Simulation summary

When a carbon interstitial defect (C_i) in Ga4SnSb2Te (space group I-42m, No. 121) is calculated with r2SCAN+rVV10, the ΔV_rel(C_i) is 7.3 Å^3 and the change in the cell's net magnetic moment due to a single carbon interstitial is 0.90 μ_B.